DFT results

Calculations on TaNbC₂ in P6̄m2 with optB88-vdW yield a density of states within about 0.2 eV of the Fermi energy of 0.400 states/eV per atom.
Calculations on LiMnIO₆ in P312 with r2SCAN yield a Mn 3d orbital occupancy per atom of 4.8, a normalized first moment of the occupied Mn 3d projected density of states about the VBM of -2.95 eV, an I 5p orbital occupancy per atom of 1.4, a normalized first moment of the occupied I 5p projected density of states about the VBM of -6.36 eV, an O 2p orbital occupancy per atom of 4.9 and a normalized first moment of the occupied O 2p projected density of states about the VBM of -2.69 eV.
Calculations on Zr₄AuAlN₂ in P6̄m2 with r2SCAN yield an imaginary part of the interband dielectric function at 3 eV of 13 and an imaginary part of the interband dielectric function at 5 eV of 7.2.
With r2SCAN, we obtain for Ba₂CuTeO₆ in I4/mmm (at 600 K) a κ_L ∥ a (within one 100 nm grain) of 2.1 W/(m·K), a phonon thermal conductivity in the b direction inside one 100 nm grain of 2.1 W/(m·K) and a lattice thermal conductivity along the c axis within a single 100 nm grain of 1.1 W/(m·K).
Calculations on La₅Ir₂Cu in I4/mcm with r2SCAN yield a total m_s (with SOC) of 0.93 μB per formula unit.
With r²SCAN+rVV10, we obtain for In2Te5(I) in Cc a mass per unit volume of 5.87 g/cm^3, an E_hull (compound itself excluded from the hull) of -6 meV/atom and a cohesion energy of 2.85 eV/atom.
Calculations on a F_{O} center in Ge₃O₄ in P4₂/mbc (site 8g at 0.33 0.83 0.25, in the growth that favours it most) with r²SCAN with HSE06 band edges yield a formation energy E_f of the defect with charge +1 for a Fermi level at the top of the valence band of -0.63 eV, a formation energy E_f of the defect with charge 0 for a Fermi level at the top of the valence band of 1.63 eV and a formation energy E_f of the defect with charge -1 for a Fermi level at the top of the valence band of 3.26 eV.
With PET-MAD, by classical dynamics at 300 K, we obtain for Sc₆Sb₅Te in C2/m (temperature: 1200) a coefficient of linear thermal expansion (CLTE) at 300 K from MD simulations using a universal machine-learning potential of 13.2 10⁻⁶/K.
Calculations on MgMnGa₂O₆ in R3 (at 300 K) with r²SCAN+U yield a phonon thermal conductivity along the a axis of 12 W/(m·K), a κ_lat (b axis) of 12 W/(m·K) and a κ_ph ∥ c of 12 W/(m·K).
With r2SCAN, we obtain for NbO₂ in C2 an imaginary part of the interband dielectric function at 0.5 eV of 5.4, an imaginary part of the interband dielectric function at 0.75 eV of 5.1, an imaginary part of the interband dielectric function at 1 eV of 9.8, an imaginary part of the interband dielectric function at 1.25 eV of 6.1, an imaginary part of the interband dielectric function at 1.5 eV of 3.9 and an imaginary part of the interband dielectric function at 2 eV of 3.9.
With r2SCAN, we obtain for Sc₆AuP₂Se₃ in C2/m a volume of 20.1 A^3/atom.
With r²SCAN+D3(BJ), we obtain for a W_{Se}× center (site 3 of 4) in Nb₂WMoSe₈ in P6̄m2 (36-atom cell) a density of states within about 0.4 eV of the Fermi energy of 0.318 states/eV per atom.
Calculations on SrLaAu₂P₂ in P3̄m1 (-2.4% uniaxial strain along [11-20]) with HSE06 yield a lowest zone-center optical phonon frequency (negative if imaginary) of 65.02 cm^-1.
With r2SCAN, we obtain for TiW₃ in P4/mmm a TCR at 300 K of 0.37 % per K, a ρ(77 K) of 1.3 μΩ cm, a 8 nm wire resistivity at 300 K along the best of three axes of 17 μΩ cm, a current-weighted MFP at 300 K of 7.9 nm, a Drude scattering time τ at 300 K of 10 fs and an electron thermal conductivity k_e at 300 K (WF law) of 77 W/(m·K).
With PBEsol, we obtain for BaCa₄Te₅ in C2/m (-3% biaxial strain in the (001) plane) a distance from barium to the furthest atom in its first coordination sphere of 3.357 Å and a strain perpendicular to the (001) plane of 2.141 %.
With r2SCAN, we obtain for Ti3BBi in Cmcm a DOS at the Fermi level of 0.68 per eV per atom.